## NaAcPb2Se2S2 [Imm2]
HSE06 results
volume of the unit cell (Z = 2): 451.0 Å³
volume per atom: 28.19 Å³